Simulation summary

Formula  Symmetry  Functional  Result
Pt2CoNiGa2  P-1  GGA-PBEsol  cell volume 78.71 Å³; number of atoms in the cell 6; volume per atom 13.12 Å³
CuMgSnVO6  P21/c  r2SCAN+U  unit-cell volume 468.8 Å³; number of formula units Z 4
Pt2NCl  No. 115  GGA-PBEsol  conventional cell volume 60.02 Å³; number of formula units Z 1
CuAu-ordered GaInP2  No. 115  GFN1-xTB (tight binding)  volume of the conventional unit cell (4 atoms) 96.25 Å³
body-centered cubic rhodium  -  GGA-PBEsol  volume of the unit cell (2 atoms) 27.89 Å³
ScCu3In2O6  No. 164  r2SCAN meta-GGA  unit cell volume (Z = 1) 160.1 Å³
ferric arsenate  No. 82  r2SCAN+U  cell volume 213.7 Å³; number of formula units Z 2
MgZn3Si4N8  No. 166  SevenNet-l3i5 (machine-learned potential)  cell volume V (hexagonal axes) 423.2 Å³; number of atoms in the cell 48; volume per atom 8.817 Å³
Ga4P3As  No. 8  PET-OMAD-S (machine-learned potential)  unit cell volume 331.4 Å³; number of formula units Z 2; volume per atom 20.71 Å³
α-antimony trioxide  -  BEEF-vdW  volume of the conventional unit cell (Z = 16) 1629 Å³; volume per atom 20.36 Å³
Ca4TaNbP6  No. 5  r2SCAN meta-GGA  volume of the unit cell 620.7 Å³; number of atoms in the cell 24
Cs2HfPCl  No. 187  DFT-LDA  cell volume V 182.0 Å³; number of atoms in the cell 5; volume per atom 36.41 Å³